{"formula": "niobium molybdenum silicide Nb2MoSi", "sg": "P42/mmc", "xc": "DFT (r2SCAN)", "unit cell volume [Å³]": 126.6, "number of formula units Z": 2}
{"formula": "Cr-Co-Ga compound Cr4Co4Ga7", "sg": "I4/mmm", "xc": "DFT (PBE)", "unit cell volume [Å³]": 841.2, "number of atoms in the cell": 60}
{"formula": "In-Ag-Sn compound InAgSn8", "sg": "C222", "xc": "DFT (r2SCAN)", "unit cell volume [Å³]": 539.4, "number of atoms in the cell": 20, "volume per atom [Å³]": 26.97}
{"formula": "potassium thallium chloride KTlCl4", "sg": "I41/a", "xc": "DFT (r2SCAN)", "unit cell volume [Å³]": 738.4, "number of formula units Z": 4}